Computed values

Within PBE, Hf3ZrO8 (hafnium zirconium oxide) [P-42m] is found to have a volume of the conventional unit cell of 135.1 Å³, a number of formula units Z of 1 and a volume per atom of 11.26 Å³.